Simulation summary

Formula  Space group  Theory  κ_ph,a (300 K, r2SCAN BTE) [W m⁻¹ K⁻¹]  κ_ph(300 K) parallel to b from the Peierls–Boltzmann equation at the r²SCAN level [W m⁻¹ K⁻¹]  c-axis κ_lat at 300 K from first-principles Boltzmann transport (r²SCAN) [W m⁻¹ K⁻¹]  κ-weighted median phonon MFP (r2SCAN, BTE, 300 K) [nm]  Isotopically pure average lattice thermal conductivity at 300 K (r2SCAN, BTE) [W m⁻¹ K⁻¹]  r2SCAN BTE 4ph share of heat-carrying phonon scattering at T = 300 K [%]
Ti6Ga2O  Fm-3m, #225  DFT (r2SCAN)  12.89  12.89  12.89  24.4  13.35  4.7
CsSmO2  P6_3/mmc, #194  DFT (r2SCAN)  7.05  7.05  4.11  20.0  6.14  10.4
CsRb4SnP3  P2_1/c, #14  r2SCAN+rVV10  0.38  0.40  0.36  16.4  0.38  11.9
MgZn2P2  P-3m1, #164  r2SCAN+rVV10  4.34  4.34  3.07  22.4  3.98  10.4